When LiCa2NpN4 [I4/mmm] is calculated with DFT-r2SCAN, the ΔE<sub>f</sub> is -1.20 eV per atom.

We ran DFT-r2SCAN on PbPdPt<sub>2</sub>O<sub>6</sub> [Cmmm] and found that its ΔE<sub>f</sub> is -0.77 eV per atom.

We ran DFT-r2SCAN on LaAg<sub>2</sub>Ga<sub>2</sub> [I4/mmm] and found that its ΔE<sub>f</sub> is -0.46 eV per atom.

We ran r²SCAN+rVV10 on Cs<sub>2</sub>PdBrCl<sub>5</sub> [I4mm] and found that its ΔE<sub>f</sub> is -1.47 eV per atom.

We ran DFT-HSE06 on SrMg2SnSi [I4mm] and found that its ΔE<sub>f</sub> is -0.39 eV per atom.

We ran r²SCAN+rVV10 on KSnBr<sub>3</sub> [Cmcm] and found that its ΔE<sub>f</sub> is -1.30 eV per atom.

When Mn<sub>2</sub>FeGe [P4/mmm] is calculated with MACE-MPA-0 (machine-learned potential), the ΔE<sub>f</sub> is -0.09 eV per atom.

When MgPbSSe [C2/m] is calculated with DFT-HSE06, the ΔE<sub>f</sub> is -0.98 eV per atom.

When KCaAs [P4/nmm] is calculated with SevenNet-l3i5 (machine-learned potential), the ΔE<sub>f</sub> is -0.85 eV per atom.

When Y<sub>2</sub>GaP [Cmcm] is calculated with DFT-r2SCAN, the ΔE<sub>f</sub> is -1.31 eV per atom.

We ran DFT-r2SCAN on La<sub>2</sub>Cu<sub>2</sub>Ga [Immm] and found that its ΔE<sub>f</sub> is -0.34 eV per atom.

When NaAgGaAlO<sub>4</sub> [P2<sub>1</sub>] is calculated with r²SCAN+rVV10, the ΔE<sub>f</sub> is -2.10 eV per atom.

When NaScRuH6 [F-43m] is calculated with DFT-HSE06 (remark: doubtful: it includes the strain energy of another functional's geometry), the ΔE<sub>f</sub> is -0.53 eV per atom.

When Sc<sub>3</sub>Cu<sub>2</sub> [P-3m1] is calculated with DFT-r2SCAN, the ΔE<sub>f</sub> is -0.12 eV per atom.

We ran DFT-r2SCAN on RbPuF5 [C2/c] and found that its ΔE<sub>f</sub> is -3.61 eV per atom.

We ran TM on CaAgSeCl [R-3m] (remark: doubtful: it includes the strain energy of another functional's geometry) and found that its ΔE<sub>f</sub> is -1.45 eV per atom.

When Po<sub>3</sub>SeS<sub>5</sub> [P1] is calculated with HSE06+D3(BJ), the ΔE<sub>f</sub> is -0.08 eV per atom.

When AgCuIn<sub>2</sub>Se<sub>2</sub>Te<sub>2</sub> [C2] is calculated with DFT (LDA) (remark: doubtful: it includes the strain energy of another functional's geometry), the ΔE<sub>f</sub> is -0.26 eV per atom.

When CaPt<sub>6</sub>Ga<sub>12</sub> [R-3m] is calculated with DFT-r2SCAN, the ΔE<sub>f</sub> is -0.61 eV per atom.

When TlCu<sub>15</sub>Zn<sub>8</sub>Sn<sub>8</sub>S<sub>32</sub> [P-4] is calculated with r²SCANh, the ΔE<sub>f</sub> is -0.58 eV per atom.

We ran DFT-r2SCAN on WRh<sub>4</sub>Ir<sub>2</sub>Pt<sub>2</sub> [C2/m] and found that its ΔE<sub>f</sub> is -0.18 eV per atom.

We ran r²SCAN+U on AgCrO2 [P2/c] and found that its ΔE<sub>f</sub> is -1.65 eV per atom.

When LiPuCl5 [C2/c] is calculated with r²SCAN+U, the ΔE<sub>f</sub> is -2.00 eV per atom.

When KYGeS4 [No. 4] is calculated with r²SCAN+rVV10, the ΔE<sub>f</sub> is -1.47 eV per atom.

We ran DFT-r2SCAN on Ti6MnP2 [P-62m] and found that its ΔE<sub>f</sub> is -0.75 eV per atom.

When ZnAl2O4 spinel [Fd-3m] is calculated with r²SCANh, the ΔE<sub>f</sub> is -2.93 eV per atom. Experimentally, it has a formation enthalpy of -2071 kJ/mol (298 K).

When orthorhombic CrB is calculated with PBE+D3, the ΔE<sub>f</sub> is -0.57 eV per atom. Experiment gives it a formation enthalpy of -75.4 kJ/mol (orthorhombic).

We ran DFT-HSE06 on Hg<sub>3</sub>BiClI<sub>2</sub> [Pm] and found that its ΔE<sub>f</sub> is -0.37 eV per atom.

We ran r²SCAN+rVV10 on C<sub>6</sub>H<sub>10</sub>N<sub>4</sub>O<sub>6</sub> [C2/c] and found that its ΔE<sub>f</sub> is -0.30 eV per atom.

When cubic perovskite EuTiO<sub>3</sub> is calculated with B3LYP, the ΔE<sub>f</sub> is -3.40 eV per atom.

We ran DFT-r2SCAN on Ti<sub>2</sub>Pd<sub>8</sub>P [Immm] and found that its ΔE<sub>f</sub> is -0.59 eV per atom.

We ran DFT-r2SCAN on HfO2 [Pmn21] and found that its ΔE<sub>f</sub> is -3.76 eV per atom. As measured, HfO2 (phase not stated) has a formation enthalpy of -271.5 kcal/mol (298 K).